First-principles data

LDA gives SnSi6C in P3m1, trigonal a unit cell volume of 151.2 Å³, a number of atoms in the cell of 8 and a volume per atom of 18.90 Å³. HSE06 gives Y9Zn2Ga in Cmmm a unit cell volume of 689.1 Å³ and a number of atoms in the cell of 24. PBEsol predicts that Hf3WC4 in P4/mmm, tetragonal has a cell volume (Z = 1) of 92.97 Å³. r2SCAN predicts that Ge3Sn5 in Fmm2 has a unit cell volume (32 atoms) of 971.6 Å³ and a volume per atom of 30.36 Å³. r2SCAN+D3(BJ) gives FrYO2 in P6_3/mmc, hexagonal a volume of the conventional unit cell (8 atoms) of 152.3 Å³. r2SCAN predicts that Ba2OsGaO6 in Fm-3m (remark: not the ground state) has a unit cell volume (40 atoms) of 512.3 Å³. HSE06 gives potassium tantalate in Pm-3m, cubic a volume of the unit cell of 63.15 Å³ and a number of formula units Z of 1. PET-OMAD-S (machine-learned potential) gives Ca3YLu2Rh6 in Cmmm, orthorhombic a cell volume of 453.3 Å³ and a number of formula units Z of 2. r2SCAN predicts that Ca2Zn4In3Al in P-4m2 has a volume of the conventional unit cell of 216.1 Å³, a number of atoms in the cell of 10 and a volume per atom of 21.61 Å³. r2SCAN predicts that Al4AsO3 in I4/mmm has a volume of the conventional unit cell of 215.7 Å³, a number of formula units Z of 2 and a volume per atom of 13.48 Å³. r2SCAN+rVV10 predicts that Au(AsF6)2 in P-1 has a volume of the conventional unit cell (15 atoms) of 194.7 Å³. optB86b-vdW gives SrPbSeIF in P4/nmm, tetragonal a unit cell volume of 287.0 Å³ and a number of formula units Z of 2. PET-OMat-S (machine-learned potential) predicts that C3Ge3Si2 in R3m has a unit cell volume (hexagonal axes, Z = 3) of 356.7 Å³. MACE-MPA-0 (machine-learned potential) gives Ga3Al2As2Sb3 in Cm, monoclinic a conventional cell volume of 541.8 Å³ and a number of atoms in the cell of 20. SevenNet-l3i5 (machine-learned potential) predicts that stannite Ag2ZnSiSe4 in I-42m has a cell volume of 400.3 Å³ and a number of atoms in the cell of 16. MACE-MPA-0 (machine-learned potential) gives Mg3PtPd2 in P4/mmm (remark: doubtful: it relaxed to a cell whose proportions differ from the given one's by over 8%) a unit cell volume of 95.85 Å³ and a number of formula units Z of 1. r2SCAN gives Ca3Pd4Al2 in C2/m, monoclinic a unit-cell volume (18 atoms) of 382.3 Å³ and a volume per atom of 21.24 Å³. SevenNet-0 (machine-learned potential) predicts that CuZnF5 in C2/m, monoclinic has a unit cell volume of 176.7 Å³, a number of atoms in the cell of 14 and a volume per atom of 12.62 Å³. PBEsol predicts that TiNbN2 in P-6m2, hexagonal has a unit cell volume of 40.37 Å³, a number of atoms in the cell of 4 and a volume per atom of 10.09 Å³. r2SCAN+rVV10 predicts that MgZn3O4 in P3m1 has a unit cell volume of 93.70 Å³, a number of formula units Z of 1 and a volume per atom of 11.71 Å³. PBE predicts that W2Al3 in Fmmm has a cell volume V (Z = 4) of 312.5 Å³. PBEsol gives Ba2DySbO6 in Fm-3m, cubic a unit cell volume of 595.8 Å³ and a number of formula units Z of 4. revPBE gives BiAlPAs in Pmm2, orthorhombic a volume of the conventional unit cell of 114.5 Å³, a number of formula units Z of 1 and a volume per atom of 28.62 Å³. PET-OMAD-S (machine-learned potential) gives In4P2NSb in Pmm2, orthorhombic a volume of the unit cell of 193.7 Å³, a number of formula units Z of 1 and a volume per atom of 24.21 Å³.